First-principles data

formula, symmetry, method, result
Ag3(AsF6)F6, P-1, HSE06 hybrid DFT, sizes of the largest moments within atomic spheres (Ag) 0.58 μB
Mn2Cr3O12, P2_1/c, HSE06 hybrid DFT, sizes of the largest moments within atomic spheres (Mn) 3.24 μB; sizes of the largest moments within atomic spheres (Cr) 0.10 μB
MgNiAs2O7, P2_1/c, HSE06 hybrid DFT, sizes of the largest moments within atomic spheres (Ni) 1.71 μB
Ge2V2O7, C2/c, HSE06 hybrid DFT, sizes of the largest moments within atomic spheres (V) 1.46 μB
Tl2Mo9S11, R-3, HSE06 hybrid DFT, sizes of the largest moments within atomic spheres (Mo) 0.23 μB
Sr3ReO6, P2_1/c, HSE06 hybrid DFT, sizes of the largest moments within atomic spheres (Re) 0.44 μB
Li3In3CrCl8, C2/m, HSE06 hybrid DFT, sizes of the largest moments within atomic spheres (Cr) 3.48 μB
CaMg4V3O12, Cc, HSE06 hybrid DFT, sizes of the largest moments within atomic spheres (V) 0.75 μB
NaCaVF6, P4_2nm, HSE06 hybrid DFT, sizes of the largest moments within atomic spheres (V) 1.55 μB
BaMnGaF7, C2/c, HSE06 hybrid DFT, sizes of the largest moments within atomic spheres (Mn) 4.25 μB
KTlNiF6, P-31c, HSE06 hybrid DFT, sizes of the largest moments within atomic spheres (Ni) 1.76 μB
NiHfTeO6, P-31c, HSE06 hybrid DFT, sizes of the largest moments within atomic spheres (Ni) 1.77 μB